Simulation summary

Calculations on the lead tin oxide PbSnO$_4$ [Cmmm, No. 65] with r²SCAN yield an energy above hull of 17 meV/atom, a cohesive energy of 4.31 eV/atom, a density of 8.26 g/cm³ and a formation energy with spin-orbit coupling of -1.353 eV/atom.
With r²SCAN, we obtain for the cesium uranium tungsten oxide Cs$_2$U$_2$W$_2$O$_{13}$ [P$\bar{1}$, No. 2] an energy above hull of 0.0 meV/atom, a cohesive energy of 6.22 eV/atom, a density of 6.03 g/cm³ and a formation energy with spin-orbit coupling of -2.793 eV/atom.
Calculations on C$_{16}$H$_{15}$NO$_5$S [P$\bar{1}$, No. 2] with r²SCAN+rVV10 yield an energy above hull of 237 meV/atom, a cohesive energy of 5.00 eV/atom and a density of 1.51 g/cm³.
Calculations on the bismuth tin sulfide Bi$_4$SnS$_7$ [Cm, No. 8] with r²SCAN+rVV10 yield an energy above hull of 49 meV/atom, a cohesive energy of 3.35 eV/atom, a density of 6.48 g/cm³ and a formation energy with spin-orbit coupling of -0.312 eV/atom.
Calculations on BaSrAsI [R3m] with r²SCAN+rVV10 yield an energy above hull of 5 meV/atom, a cohesive energy of 3.90 eV/atom, a density of 4.63 g/cm³ and a formation energy with spin-orbit coupling of -1.720 eV/atom.
In experiments on TiS3 (P21/m), the density is 3.25 g/cm³ (x-ray). Calculations on the titanium sulfide TiS$_3$ [P2$_1$/m, No. 11] with r²SCAN+rVV10 yield an energy above hull of 0.0 meV/atom, a cohesive energy of 4.70 eV/atom and a density of 3.22 g/cm³.
Experimentally, MgTi2O5 (Cmcm) has a density of 3.58 g/cm³. Calculations on the magnesium titanium oxide MgTi$_2$O$_5$ [C2/c, No. 15] with r²SCAN yield an energy above hull of 23 meV/atom, a cohesive energy of 6.41 eV/atom and a density of 3.95 g/cm³.
Calculations on Tl2CrF6 [P-3m1] with r²SCAN+U yield an energy above hull of 49 meV/atom, a density of 6.74 g/cm³ and a formation energy with spin-orbit coupling of -2.400 eV/atom.
With r²SCAN, we obtain for the sodium lithium palladium fluoride NaLiPdF$_5$ [C2/c, No. 15] an energy above hull of 28 meV/atom, a cohesive energy of 3.69 eV/atom and a density of 3.60 g/cm³.
Calculations on the magnesium gallium sulfide Mg$_3$Ga$_2$S$_6$ [R3, No. 146] with r²SCAN yield an energy above hull of 54 meV/atom, a cohesive energy of 3.84 eV/atom and a density of 2.64 g/cm³.
Calculations on BaPt(SO$_4$)$_2$ [C2/m, No. 12] with r²SCAN yield an energy above hull of 30 meV/atom, a cohesive energy of 4.72 eV/atom, a density of 4.57 g/cm³ and a formation energy with spin-orbit coupling of -1.687 eV/atom.
With r²SCAN+rVV10, we obtain for CBrF$_3$ [P2$_1$/c, No. 14] an energy above hull of 86 meV/atom, a cohesive energy of 3.81 eV/atom and a density of 2.95 g/cm³.
Calculations on the barium neptunium sulfide BaNpS$_3$ [Pnma, No. 62] with r²SCAN+rVV10 yield an energy above hull of 0.0 meV/atom, a cohesive energy of 5.43 eV/atom, a density of 5.65 g/cm³ and a formation energy with spin-orbit coupling of -2.153 eV/atom.
Calculations on BaAg$_2$SiTe$_2$S$_2$ [C2, No. 5] with r²SCAN+rVV10 yield an energy above hull of 88 meV/atom, a cohesive energy of 3.87 eV/atom, a density of 5.35 g/cm³ and a formation energy with spin-orbit coupling of -0.801 eV/atom.
With r²SCAN, we obtain for BaMg3TiN4 [Cm] an energy above hull of 0.0 meV/atom, a cohesive energy of 4.65 eV/atom and a density of 4.16 g/cm³.
With r²SCAN+rVV10, we obtain for (H3O)Ga(H5O2)F5·2H2O [Pc] an energy above hull of 2 meV/atom, a cohesive energy of 3.70 eV/atom and a density of 2.24 g/cm³.